Computed values

C14H30N8O4Pt (P-1)
functional: r²SCAN+rVV10
C44: 11.5 GPa
C55: 12.7 GPa
C66: 5.9 GPa
C14: -0.3 GPa
C15: -0.9 GPa
C16: 0.8 GPa

Bi(0001) contact to monolayer SnSe
functional: r²SCAN+rVV10 with HSE06 band edges
remark: this method failed a lab check: a barrier's change between two contacts, against spectra
barrier height ΦBn: 0.798 eV
barrier height ΦBp: 0.747 eV

CaAcPH2 (Cmcm)
functional: DFT (r2SCAN)
V/N: 19 Å^3/atom

CdHo2S4 spinel, 600 K
functional: r²SCAN+rVV10
cutoff frequency for 50% of the phonon heat transport: 27 cm^-1
cutoff frequency for 90% of the phonon heat transport: 97 cm^-1

corundum-type Mg4Ta2O9 (P-3c1)
functional: hybrid DFT (HSE06)
theoretical smallest direct band-gap energy Eg,dir: 5.98 eV
theoretical Eg^SOC: 5.92 eV
theoretical direct gap Eg,dir with spin-orbit coupling included: 5.92 eV

Pb3P4 (P-43m)
functional: DFT (PBEsol)
incompressibility: 21 GPa

NbOI2Br (C2)
functional: r²SCAN+rVV10
energy above hull (E_hull): 2 meV per atom
cohesive energy (E_coh): 4.13 eV per atom
density: 4.94 g/cm³
formation enthalpy with spin-orbit coupling: -1.323 eV per atom

PbCsO6I (P312)
functional: PBE0+SOC
incompressibility: 46 GPa

In2AuNi2Cu (Cmmm), at the lattice parameters of PdNi2AuIn2
functional: DFT (r2SCAN)
⟨dNN⟩: 2.619 Å
average distance from the Cu site to its 10 nearest neighbors: 2.699 Å

IrCaGe2 (Cmcm)
functional: DFT (r2SCAN)
closest Ir–Ge contact distance: 2.40 Å
closest Ca–Ge contact distance: 3.20 Å

Zn6Pd6Y (Immm)
functional: DFT (r2SCAN)
small-sphere absorption in water over the 400–700 nm range: 19 μm²/μm³
small-sphere absorption in water over the 700–1350 nm range: 4.1 μm²/μm³

UO2(SO4) (P-1)
functional: r²SCAN+rVV10
exfoliation energy: 12.3 meV/Å^2

BaPt3Ga2 (P6/mmm)
functional: DFT (r2SCAN)
density of electronic states at εF: 0.27 per eV per atom

Li2ScZrSb8O15N (C2), gap: HSE06, wavelength: 589, thickness: 500
functional: r²SCAN+rVV10 with independent particles and HSE06's gap, at 589 nm
refractive index n at 589 nm (below the direct band gap): 2.22
birefringence Δn at 589 nm for a photon energy below the direct gap: 0.068

Li2Rh2C (P4/mmm)
functional: r²SCAN+rVV10
theoretical bandgap: 0.0 eV

Ga2S2Te (I41md), -0.75% isotropic strain within the (110) plane
functional: DFT (r2SCAN)
V/N: 26 Å^3/atom

Cu2Hf (I4/mmm)
functional: DFT (r2SCAN)
density of states at the Fermi level with spin-orbit coupling: 0.48 per eV per atom
cohesive energy with SOC: 4.73 eV per atom

Sn2VSe6 (R-3)
functional: HSE06+D3(BJ)
remark: not the ground state; doubtful
theoretical bandgap: 0.0 eV

AgYSe2 (C2/m)
functional: DFT (r2SCAN)
incompressibility: 46 GPa

ordered Sr0.5Ca0.5IrIn4 (Pmm2)
functional: PET-OMat-S (machine-learned potential)
formation enthalpy: -0.3 eV per atom

La2NI2F (Ibam)
functional: r²SCAN+rVV10
electron band mass: 0.77 m_0

Fe2TeS6 (P42/mnm), 20 GPa
functional: PET-OMat-S (machine-learned potential)
V/N: 16 Å^3/atom

ordered Sr0.8Ca0.2Te (I4/mmm), electron carriers
functional: HSE06 + spin-orbit coupling
Seebeck coefficient (1e+18 cm⁻³ doping, 600 K): -563 μV K⁻¹
Seebeck coefficient (1e+19 cm⁻³ doping, 600 K): -366 μV K⁻¹
Seebeck coefficient (1e+20 cm⁻³ doping, 600 K): -178 μV K⁻¹
Seebeck coefficient (1e+21 cm⁻³ doping, 600 K): -49 μV K⁻¹

Pt2La3CaSi2 (P-1)
functional: DFT (r2SCAN)
V/N: 26 Å^3/atom

amorphous As40Te33Se27
functional: r²SCAN+rVV10
remark: a learned potential made the glass
mean Born charge of As: 1.27 e
mean Born charge of Se: -1.37 e
mean Born charge of Te: -0.41 e

Ag3Ge5P6 (I-43m), (211) surface
functional: r²SCAN+rVV10
remark: may be polar
surface energy per unit area: 1.1 J m-2

LiInPaCl6 (P-31c)
functional: hybrid DFT (HSE06)
theoretical smallest direct band-gap energy Eg,dir: 3.40 eV

HfAg2Te3 (C2/m)
functional: r²SCAN+rVV10
energy above hull (E_hull): 23 meV per atom
cohesive energy (E_coh): 3.93 eV per atom
density: 7.82 g/cm³
formation enthalpy with spin-orbit coupling: -0.502 eV per atom

CuCaSi (Imm2)
functional: DFT (r2SCAN)
average Ca Bader charge: 1.35 e
average Cu Bader charge: -0.49 e
average Si Bader charge: -0.86 e

Pd5Ge (C2/m), (001) surface, ending in half a plane of Pd over Pd and Pd
functional: DFT (r2SCAN)
surface energy per unit area: 1.5 J m-2

NH3 (P213)
functional: hybrid DFT (HSE06)
theoretical bandgap: 6.2 eV

(301) AuNiMn2 surface (I4/mmm)
functional: DFT (r2SCAN)
surface energy per unit area: 1.6 J m-2